Computed values

Pu₂Cs₂O₇ (space group C2/m, no. 12) was studied in DFT (r2SCAN), where its theoretical minimum direct band gap equals 0.80 eV.
Within DFT (r2SCAN), IrRh₅ (space group C2/m, no. 12) is found to have a real permittivity ε′ at 633 nm of -38 and an optical dielectric constant (imaginary part, 633 nm) of 36.